First-principles data

Task: estimate the SOGGA result for TiCaO$_{3}$ in R-3.
Answer: cell volume (hexagonal axes) 357.7 Å³, number of formula units Z 6 and volume per atom 11.92 Å³

Q: What does DFT-PBEsol give for matlockite-type PbFBr?
A: The cell volume (Z = 2) is 129.9 Å³.

Q: What does PET-OMat-S (machine-learned potential) give for PdPtSi$_{2}$ in Pmn2$_{1}$?
A: The cell volume is 121.7 Å³ and the number of formula units Z is 2.

Task: estimate the OFR2 result for CaMg2Bi2 in P-3m1.
Answer: cell volume (5 atoms) 146.3 Å³

Task: estimate the DFT-PBEsol result for CoZrMg in Cmcm.
Answer: cell volume (Z = 4) 216.4 Å³

Task: estimate the DFT-HSE06 result for HgTlSbBr$_{6}$ in P312.
Answer: cell volume (Z = 1) 338.6 Å³

Q: What does DFT-r2SCAN give for Al$_{2}$NaRbSi$_{2}$ in P4mm?
A: The cell volume (6 atoms) is 150.9 Å³.

Task: estimate the DFT-PBEsol result for ordered Ge$_{0.5}$Sn$_{0.5}$O$_{2}$ in P321.
Answer: cell volume (12 atoms) 244.6 Å³ and volume per atom 20.39 Å³